formula  space group  theory  remark  result
B2AsP  P-4m2, #115  HSE06  -  total moment μ_tot 0.00 μB per formula unit
TiMnSr2O5  Ima2, #46  r2SCAN+U  -  net magnetic moment 0.00 μB/formula unit
VO2  Cmcm  TPSS  other calculations of this phase find no net moment  total magnetic moment 1.00 μB/formula unit
WPdBa2O6  Fm-3m, #225  PBE  -  magnetic moment 0.00 μB per formula unit